Simulation summary

Crystal, Space group, measured, Functional, Result
SnMoCl6, P2, -, r2SCAN+U+rVV10, ρ 3.27 g/cm3
RbCoO2, Pbca, "density = 4.46 g/cm³ (orthorhombic, powder, directly measured, not X-ray density)", r2SCAN+U, ρ 4.50 g/cm3; formation energy with respect to competing phases -5 meV/atom